Simulation summary

formula  symmetry  theory  result  measured
V4AlC3 MAX phase  P63/mmc  the RPA on formation and cohesion (on r²SCAN's orbitals)  formation energy by the RPA -0.56 eV per atom  -
rocksalt BaS  -  the RPA on formation and cohesion (on r²SCAN's orbitals)  formation energy by the RPA -2.43 eV per atom; cohesive energy by the RPA 4.70 eV per atom  formation enthalpy = -110 kcal/mol (298 K), cohesive energy = 226 kcal/mol, or 4.9 eV per atom (298 K)